DFT results

* orthorhombic CaLu2O4 (Pnma): DFT (r2SCAN) ΔEf -3.6 eV/atom
* InAl4P5 (I-4), (100) surface, 8.8 Å film: DFT (r2SCAN) valence band maximum below the vacuum level 5.8 eV
* Fe2WO6 (Pbcn): r2SCAN+U energy above hull (E_hull) 10 meV per atom, D_calc 6.82 g cm⁻³
* chalcopyrite cadmium silicon arsenide (I-42d), temperature: 300, mass of: Cd, mass: 24.3: Boltzmann equation in r2SCAN, with Cd's mass set to 24.3 wave-like tunneling fraction of the lattice thermal conductivity at 300 K from the Boltzmann transport equation in r2SCAN with the mass of one element altered 0.68 %, Γ_4ph/Γ_total of heat-carrying phonons at 300 K (r2SCAN, BTE, mass of one element changed) 15.0 %, phonon MFP at 50% κL accumulation at 300 K from the r2SCAN BTE with the atomic mass of one element modified 197.7 nm, r2SCAN phonon thermal conductivity in the a direction at 300 K from Boltzmann transport theory with one element's mass artificially altered 17.39 W/m-K, κl,b (300 K, BTE, r2SCAN, mass substitution on one element) 17.39 W/m-K, phonon thermal conductivity in the c direction at 300 K from the BTE with r2SCAN force constants and one element assigned a different mass 15.18 W/m-K
* orthorhombic TlAgCd2F8 (Pmmm): DFT (r2SCAN) bandgap calculated with spin–orbit coupling (SOC) 0.00 eV
* tetragonal YTa2Ru2 (I4/mmm): DFT (r2SCAN) Y 4d orbital occupancy per atom 1.9, DOS-weighted average of E − EF over occupied Y 4d states -2.13 eV, Ta 5d orbital occupancy per atom 3.9, DOS-weighted average of E − EF over occupied Ta 5d states -2.45 eV, Ru 4d orbital occupancy per atom 7.3, DOS-weighted average of E − EF over occupied Ru 4d states -2.76 eV
* Al4C2SeS (I-4), B on C's site, site 2c at 0 0.5 0.25: DD-RSH-CAM (1+/2+) double donor level above the valence band 0.21 eV, (1+/2+) double donor level below the conduction band 2.41 eV, (0/1+) donor level above the valence band 0.78 eV, (0/1+) donor level below the conduction band 1.84 eV, (1-/0) acceptor level above the valence band 1.45 eV, (1-/0) acceptor level below the conduction band 1.17 eV
* cubic thallium monotelluride (Fm-3m): DFT (r2SCAN) calculated bandgap energy 0.0 eV
* Zn3O(SO4)2 (P21/m): DFT (r2SCAN) calculated bandgap energy 4.2 eV
* YBiMg2O6 (R3): DFT (r2SCAN) lattice vibrational free energy at 50 K 65 meV per atom, lattice vibrational free energy at 100 K 64 meV per atom, lattice vibrational free energy at 200 K 56 meV per atom, lattice vibrational free energy at 298 K 41 meV per atom, lattice vibrational free energy at 600 K -42 meV per atom, lattice vibrational free energy at 1000 K -209 meV per atom
* rhombohedral In7PAs6 (R3m), under uniaxial strain of +2% in the [11-20] direction, other dimensions fixed: HISS calculated bandgap energy 0.8 eV
* monoclinic KSr2PuBr8 (P2/m): r2SCAN+U depth of the opposite-spin VBM below the overall VBM 0.68 eV, energy separation between the spin-up and spin-down conduction band minima 1.72 eV
* monoclinic FrFeBr4 (P2_1/c): r2SCAN+U+rVV10 Fe-projected spin moment magnitude from a calculation with spin-orbit coupling 3.88 Bohr magnetons
* rhombohedral SrNi2TeO6 (R3): hybrid DFT (HSE06) calculated lowest direct bandgap 3.35 eV, bandgap calculated with spin–orbit coupling (SOC) 3.35 eV
* orthorhombic Al3Rh3NiPd2Zn3 (Imm2): HISS volume 13 Å³ per atom
* trigonal GST124: r2SCAN+rVV10 thermal pressure slope ∂Pth/∂T along a at 300 K 2.7 MPa/K, compressive thermal stress along b per unit temperature rise in a fixed cell at 300 K 2.7 MPa/K, thermal pressure coefficient along the c axis at 300 K 1.6 MPa/K
* triclinic C25H30Cl2FeN6O8 (P1): r2SCAN+rVV10 shifted to the HSE06 gap energy at which direct absorption first reaches 1 per micrometre 3.75 eV, calculated absorption edge offset above Eg 0.08 eV, energy at which direct absorption first reaches 10 per micrometre 3.76 eV, direct contribution to the absorption coefficient at 589 nm 0.00 per μm, theoretical maximum power conversion efficiency of a 0.5 μm thick solar cell from direct absorption 0.4 %
* orthorhombic Cr2Ir3Pt3 (Fmmm): DFT (r2SCAN) net magnetic moment μ 0.6 μ_B/atom
* trigonal Fe2Co3Ga (P-3m1): DFT (r2SCAN) bulk modulus B 206 GPa
* orthorhombic FrGeH3 (Pmn2_1): r2SCAN+rVV10 average Fr Bader charge 0.82 e, average Ge Bader charge 0.51 e, average H Bader charge -0.44 e
* K2GaCl4F (P4/mmm): r2SCAN+rVV10 NN Ga–F separation 1.98 Å, NN Ga–Cl separation 2.34 Å, NN K–Cl separation 3.19 Å
* triclinic C26H32Cl4N4O2Pt (P-1): r2SCAN+rVV10 energy offset between the first and second valence bands 0.14 eV
* Pd7Au (Fm-3m): DFT (r2SCAN) Poisson's ratio νH in the Hill approximation 0.405, vL (polycrystal) 4.239 km/s, polycrystalline shear wave velocity 1.694 km/s, elastic Debye temperature θD 230.1 K
* orthorhombic CaTiC (Cmme): DFT (r2SCAN) D_calc 2.63 g cm⁻³, energy above the convex hull of competing phases 39 meV per atom, cohesive energy (E_coh) 5.41 eV/atom, density of states at the Fermi level 0.59 per eV per atom